DFT results

* cubic Rb3Sb [Fm-3m]: BLYP cell volume 764.6 Å³, number of formula units Z 4
* rubidium gold plutonium selenide Rb2Au2PuSe4 [C2/m]: r²SCAN+rVV10 cell volume (Z = 2) 488.7 Å³
* W8Ir2PtC7 [P-6m2]: r²SCAN cell volume 206.5 Å³, number of formula units Z 1, volume per atom 11.47 Å³
* niobium carbide Nb6C [P-1]: r²SCAN cell volume (Z = 2) 231.6 Å³